First-principles data

compound & space group & functional & result \\
\hline
Cs2KGaI4 & P2/m & r²SCAN+rVV10 & volume 46.9 Å3/atom \\
hexagonal Nb4AlC2P & P-6m2 & HSE06 hybrid DFT & formation energy per atom -0.81 eV atom⁻¹ \\
orthorhombic Tb2Ni3B6 & Cmmm & r2SCAN meta-GGA & interband imaginary permittivity ε″ at 0.5 eV 52; interband imaginary permittivity ε″ at 0.75 eV 36; interband imaginary permittivity ε″ at 1 eV 38; interband imaginary permittivity ε″ at 1.25 eV 35; interband imaginary permittivity ε″ at 1.5 eV 29; interband imaginary permittivity ε″ at 2 eV 16 \\
tetragonal La2SnSb4 & P-4m2 & r²SCAN+rVV10 & absorptive part ε_2 of the interband dielectric function averaged from 800 to 2500 nm 30 \\